First-principles data

| Compound | Symmetry | Theory | Effective mass of electrons [m0] |
|---|---|---|---|
| Cd2MgZn3S6 | Pm, #6 | GLLB-SC | 0.21 |